1. V2MoRh in Fm-3m: PBEsol cell volume 217.3 Å³, number of formula units Z 4
2. Hf4 Sc1 Ti1 in #38: r2SCAN cell volume 260.3 Å³, number of formula units Z 2